According to r²SCAN+rVV10, HgNp$_{2}$Cl$_{7}$ (Cmmm) has a d$_{NN}$(Np–Cl) of 2.72 Å and a d$_{NN}$(Hg–Cl) of 3.67 Å.
At the r2SCAN level, La$_{3}$FeSn (Pm$\bar{3}$m) shows a wavelength of the dip in R(λ) of 470 nm and a dip reflectivity R$_{dip}$ of 48 %.
At the r2SCAN level, LaPtZn$_{2}$Si (Imm2) shows a bandwidth of hyperbolic dispersion of 0.00 eV and an average interband ε₂ between 800 and 2500 nm of 31.
According to r2SCAN, amorphous Ni51N28Si21 (remark: a learned potential made the glass; the alloy has partly unmixed) has a ρ$_{KG}$(300 K) of 287 micro-ohm cm.